When La2Ag3Al [Cm, No. 8] is calculated with r2SCAN, the volume-normalized absorption cross section of a small nanosphere in water (400–700 nm) is 26 μm²/μm³ and the volume-normalized absorption cross section of a small nanosphere in water (700–1350 nm) is 5.4 μm²/μm³.

When LiAlSi3 [Pnma, No. 62] is calculated with r2SCAN, the cell volume per atom is 18.6 Å³ per atom.

We ran r²SCAN+SOC on hole carriers in Ba4InSbO8 [Cmmm, No. 65] and found that its Seebeck coefficient at 300 K and a carrier concentration of 1e+18 cm⁻³ is 723 μV/K, its Seebeck coefficient at 300 K and a carrier concentration of 1e+19 cm⁻³ is 525 μV/K, its Seebeck coefficient at 300 K and a carrier concentration of 1e+20 cm⁻³ is 328 μV/K and its Seebeck coefficient at 300 K and a carrier concentration of 1e+21 cm⁻³ is 140 μV/K.

When MnTi3V2(PO4)6 [R3, No. 146] is calculated with r²SCAN+U, the compression modulus is 129 GPa.

When CoRh4CuGa2 [P4/mmm, No. 123] is calculated with r2SCAN, the free-carrier plasma energy without interband screening is 4.62 eV, the minimum principal-axis bare plasma energy ħω_p,min is 4.41 eV, the lowest plasmon frequency is 19.49 eV, the plasmonic figure of merit −ε′/ε″ at 633 nm is 0.05, the total solar absorptance of an opaque surface is 41 % and the daylight transmittance of a 10 nm film is 19 %.

When K2EuF6 [Immm] is calculated with HSE06, the calculated minimum direct band gap is 1.12 eV.

We ran r2SCAN on Y6Mg23Ge [Fm-3m, No. 225] and found that its cell volume per atom is 24.4 Å³ per atom.

When Sm3BeCrS7 [P63, No. 173] (at a temperature of 300 K) is calculated with r2SCAN, the median group speed of heat-carrying modes in the direction of poorest heat conduction is 1.7 km s⁻¹ and the median relaxation time τ of the heat carriers in the most thermally resistive direction is 20 ps.

We ran PBEsol+DMFT at 600 K with a fixed double counting, paramagnetic on Ti2FeAl [F-43m] (double counting: fixed, bands: pbesol, kelvin: 600) and found that its charge gap of the paramagnetic DMFT solution is 0.0 eV, its DMFT mass renormalization is 1.50, its DMFT Sommerfeld coefficient per mole of formula units is 28.2 mJ/(mol K²), its largest long-lived local moment of the paramagnet along a single axis from dynamical mean-field theory is 0.65 μB and its largest instantaneous local magnetic moment along one axis from DMFT is 1.90 μB.

When NaCuZrS3 [Cmcm] is calculated with r2SCAN, the compression modulus is 47 GPa.

We ran r²SCAN+SOC on Zr2Ni2AlSb [I-42d, No. 122] (remark: The undoped crystal's own electrons and holes change the coefficient by 10 μV/K or more up to 10¹⁹ per cm³ at 600 K and up to 10²⁰ at 900 K, and the second set's often at heavier doping and lower temperature too. Those values, of which some even have their sign reversed, hang on the gap, and on giving electrons and holes the same relaxation time. HSE06 gives these bands a gap of 0.71 eV) and found that its S (undoped, 600 K) is -384 μV/K and its S (undoped, 900 K) is -316 μV/K.

We ran r²SCAN+SOC on CoGe2 [Cmce] (+0.75% biaxial strain in the (001) plane) and found that its DOS within ~0.4 eV of EF is 0.401 states/eV per atom.